| Crystal | Symmetry | Method | Result |
|---|---|---|---|
| BPdPt2 | #74 | DFT (r2SCAN) | Pd 4d projected DOS at the Fermi level (states/eV per Pd atom) 0.42; Pt 5d projected DOS at the Fermi level (states/eV per Pt atom) 0.57; B 2p projected DOS at the Fermi level (states/eV per B atom) 0.25 |
| Pd4Au2Ga | P1 | DFT (r2SCAN) | Pd 4d projected DOS at the Fermi level (states/eV per Pd atom) 0.30; Au 5d projected DOS at the Fermi level (states/eV per Au atom) 0.11; Ga 4s projected DOS at the Fermi level (states/eV per Ga atom) 0.10; Ga 4p projected DOS at the Fermi level (states/eV per Ga atom) 0.29 |
| Y3Sc7Ir4 | C2/m | DFT (r2SCAN) | Y 4d projected DOS at the Fermi level (states/eV per Y atom) 1.35; Sc 3d projected DOS at the Fermi level (states/eV per Sc atom) 1.15; Ir 5d projected DOS at the Fermi level (states/eV per Ir atom) 0.20 |
| BiOSe2Te | #129 | DFT (r2SCAN) | Bi 6s projected DOS at the Fermi level (states/eV per Bi atom) 0.005; Bi 6p projected DOS at the Fermi level (states/eV per Bi atom) 0.015; O 2p projected DOS at the Fermi level (states/eV per O atom) 0.010; Te 5s projected DOS at the Fermi level (states/eV per Te atom) 0.023; Te 5p projected DOS at the Fermi level (states/eV per Te atom) 0.33; Se 4p projected DOS at the Fermi level (states/eV per Se atom) 0.15 |
| Cu4Zn3 | #148 | DFT (r2SCAN) | Cu 3d projected DOS at the Fermi level (states/eV per Cu atom) 0.078; Zn 3d projected DOS at the Fermi level (states/eV per Zn atom) 0.007 |
| Ca2La2Mg3 | #65 | DFT (r2SCAN) | Ca 3d projected DOS at the Fermi level (states/eV per Ca atom) 0.60; La 5d projected DOS at the Fermi level (states/eV per La atom) 0.93; La 4f projected DOS at the Fermi level (states/eV per La atom) 0.11 |
| AuBa4Zn2 | #63 | DFT (r2SCAN) | Ba 5d projected DOS at the Fermi level (states/eV per Ba atom) 1.07; Au 5d projected DOS at the Fermi level (states/eV per Au atom) 0.038; Zn 3d projected DOS at the Fermi level (states/eV per Zn atom) 0.007 |
| CrNbS4 | #10 | r2SCAN+rVV10 | Cr 3d projected DOS at the Fermi level (states/eV per Cr atom) 0.089; Nb 4d projected DOS at the Fermi level (states/eV per Nb atom) 0.14; S 3p projected DOS at the Fermi level (states/eV per S atom) 0.12 |
| ZrZnSb2 | Amm2 | DFT (r2SCAN) | Zr 4d projected DOS at the Fermi level (states/eV per Zr atom) 0.80; Zn 3d projected DOS at the Fermi level (states/eV per Zn atom) 0.018; Sb 5s projected DOS at the Fermi level (states/eV per Sb atom) 0.028; Sb 5p projected DOS at the Fermi level (states/eV per Sb atom) 0.51 |
| CuNiPtS4 | #74 | DFT (r2SCAN) | Cu 3d projected DOS at the Fermi level (states/eV per Cu atom) 0.16; Ni 3d projected DOS at the Fermi level (states/eV per Ni atom) 0.39; Pt 5d projected DOS at the Fermi level (states/eV per Pt atom) 0.054; S 3p projected DOS at the Fermi level (states/eV per S atom) 0.25 |
| InMg2Rh | #123 | DFT (r2SCAN) | Rh 4d projected DOS at the Fermi level (states/eV per Rh atom) 0.40; In 5s projected DOS at the Fermi level (states/eV per In atom) 0.091; In 5p projected DOS at the Fermi level (states/eV per In atom) 0.43 |
| Ru3GaGe2 | P4/mmm | DFT (r2SCAN) | Ru 4d projected DOS at the Fermi level (states/eV per Ru atom) 0.34; Ga 4s projected DOS at the Fermi level (states/eV per Ga atom) 0.038; Ga 4p projected DOS at the Fermi level (states/eV per Ga atom) 0.098; Ge 4s projected DOS at the Fermi level (states/eV per Ge atom) 0.057; Ge 4p projected DOS at the Fermi level (states/eV per Ge atom) 0.091 |
| Sc4Se2Te | #63 | DFT (r2SCAN) | Sc 3d projected DOS at the Fermi level (states/eV per Sc atom) 0.78; Te 5s projected DOS at the Fermi level (states/eV per Te atom) 0.007; Te 5p projected DOS at the Fermi level (states/eV per Te atom) 0.045; Se 4p projected DOS at the Fermi level (states/eV per Se atom) 0.048 |
| BiIrY | #216 | r2SCAN+rVV10 | Y 4d projected DOS at the Fermi level (states/eV per Y atom) 0.84; Ir 5d projected DOS at the Fermi level (states/eV per Ir atom) 0.81; Bi 6s projected DOS at the Fermi level (states/eV per Bi atom) 0.021; Bi 6p projected DOS at the Fermi level (states/eV per Bi atom) 0.68 |
| CuGaPdSr | #160 | DFT (r2SCAN) | Sr 4d projected DOS at the Fermi level (states/eV per Sr atom) 0.34; Pd 4d projected DOS at the Fermi level (states/eV per Pd atom) 0.22; Cu 3d projected DOS at the Fermi level (states/eV per Cu atom) 0.10; Ga 4s projected DOS at the Fermi level (states/eV per Ga atom) 0.047; Ga 4p projected DOS at the Fermi level (states/eV per Ga atom) 0.77 |
| Y6Fe2Ge | Immm | DFT (r2SCAN) | Y 4d projected DOS at the Fermi level (states/eV per Y atom) 0.50; Fe 3d projected DOS at the Fermi level (states/eV per Fe atom) 0.41; Ge 4s projected DOS at the Fermi level (states/eV per Ge atom) 0.023; Ge 4p projected DOS at the Fermi level (states/eV per Ge atom) 0.13 |
| Ti6PtAs2 | P-62m | DFT (r2SCAN) | Ti 3d projected DOS at the Fermi level (states/eV per Ti atom) 0.97; Pt 5d projected DOS at the Fermi level (states/eV per Pt atom) 0.16; As 4s projected DOS at the Fermi level (states/eV per As atom) 0.005; As 4p projected DOS at the Fermi level (states/eV per As atom) 0.050 |
| AgAl7La2 | #99 | DFT (r2SCAN) | La 5d projected DOS at the Fermi level (states/eV per La atom) 0.34; La 4f projected DOS at the Fermi level (states/eV per La atom) 0.084; Ag 4d projected DOS at the Fermi level (states/eV per Ag atom) 0.025; Al 3p projected DOS at the Fermi level (states/eV per Al atom) 0.15 |
| Li6Pt2Cu | R-3m | DFT (r2SCAN) | Pt 5d projected DOS at the Fermi level (states/eV per Pt atom) 0.18; Cu 3d projected DOS at the Fermi level (states/eV per Cu atom) 0.091 |
| ZrTi2Ni2Pd2As4 | Pm | DFT (r2SCAN) | Zr 4d projected DOS at the Fermi level (states/eV per Zr atom) 0.24; Ti 3d projected DOS at the Fermi level (states/eV per Ti atom) 0.42; Ni 3d projected DOS at the Fermi level (states/eV per Ni atom) 0.16; Pd 4d projected DOS at the Fermi level (states/eV per Pd atom) 0.086; As 4s projected DOS at the Fermi level (states/eV per As atom) 0.004; As 4p projected DOS at the Fermi level (states/eV per As atom) 0.068 |
| La2P3Pt7Sc | #119 | DFT (r2SCAN) | La 5d projected DOS at the Fermi level (states/eV per La atom) 0.38; La 4f projected DOS at the Fermi level (states/eV per La atom) 0.049; Sc 3d projected DOS at the Fermi level (states/eV per Sc atom) 0.17; Pt 5d projected DOS at the Fermi level (states/eV per Pt atom) 0.28; P 3p projected DOS at the Fermi level (states/eV per P atom) 0.25 |
| Hf11N12 | #2 | DFT (r2SCAN) | Hf 5d projected DOS at the Fermi level (states/eV per Hf atom) 0.36; N 2p projected DOS at the Fermi level (states/eV per N atom) 0.080 |
| Co2Te3V | #11 | r2SCAN+rVV10 | Co 3d projected DOS at the Fermi level (states/eV per Co atom) 0.38; V 3d projected DOS at the Fermi level (states/eV per V atom) 0.32; Te 5s projected DOS at the Fermi level (states/eV per Te atom) 0.005; Te 5p projected DOS at the Fermi level (states/eV per Te atom) 0.20 |
| SiV12Zn3 | #47 | DFT (r2SCAN) | V 3d projected DOS at the Fermi level (states/eV per V atom) 1.24; Zn 3d projected DOS at the Fermi level (states/eV per Zn atom) 0.040; Si 3p projected DOS at the Fermi level (states/eV per Si atom) 0.17 |
| Ag5MgSr6 | #71 | DFT (r2SCAN) | Sr 4d projected DOS at the Fermi level (states/eV per Sr atom) 1.17; Ag 4d projected DOS at the Fermi level (states/eV per Ag atom) 0.039 |
| AuSe2Y3 | #71 | r2SCAN+rVV10 | Y 4d projected DOS at the Fermi level (states/eV per Y atom) 1.10; Au 5d projected DOS at the Fermi level (states/eV per Au atom) 0.11; Se 4p projected DOS at the Fermi level (states/eV per Se atom) 0.095 |
| CoGa2Pt | #123 | DFT (r2SCAN) | Co 3d projected DOS at the Fermi level (states/eV per Co atom) 0.40; Pt 5d projected DOS at the Fermi level (states/eV per Pt atom) 0.32; Ga 4s projected DOS at the Fermi level (states/eV per Ga atom) 0.081; Ga 4p projected DOS at the Fermi level (states/eV per Ga atom) 0.16 |
| Ba6Zn5Ga | Cmmm | DFT (r2SCAN) | Ba 5d projected DOS at the Fermi level (states/eV per Ba atom) 0.75; Zn 3d projected DOS at the Fermi level (states/eV per Zn atom) 0.004; Ga 4s projected DOS at the Fermi level (states/eV per Ga atom) 0.044; Ga 4p projected DOS at the Fermi level (states/eV per Ga atom) 0.84 |
| Ir3La2RuSi4 | #115 | DFT (r2SCAN) | La 5d projected DOS at the Fermi level (states/eV per La atom) 0.64; La 4f projected DOS at the Fermi level (states/eV per La atom) 0.080; Ru 4d projected DOS at the Fermi level (states/eV per Ru atom) 0.41; Ir 5d projected DOS at the Fermi level (states/eV per Ir atom) 0.38; Si 3p projected DOS at the Fermi level (states/eV per Si atom) 0.35 |
| Ag5Br8Ni | #71 | r2SCAN+U+rVV10 | Ag 4d projected DOS at the Fermi level (states/eV per Ag atom) 0.40; Ni 3d projected DOS at the Fermi level (states/eV per Ni atom) 0.011; Br 4p projected DOS at the Fermi level (states/eV per Br atom) 0.42 |
| Pd8Au2Te | C2/m | DFT (r2SCAN) | Pd 4d projected DOS at the Fermi level (states/eV per Pd atom) 0.52; Au 5d projected DOS at the Fermi level (states/eV per Au atom) 0.16; Te 5s projected DOS at the Fermi level (states/eV per Te atom) 0.10; Te 5p projected DOS at the Fermi level (states/eV per Te atom) 0.49 |
| BCrMn | #15 | DFT (r2SCAN) | Cr 3d projected DOS at the Fermi level (states/eV per Cr atom) 0.43; Mn 3d projected DOS at the Fermi level (states/eV per Mn atom) 0.58; B 2p projected DOS at the Fermi level (states/eV per B atom) 0.057 |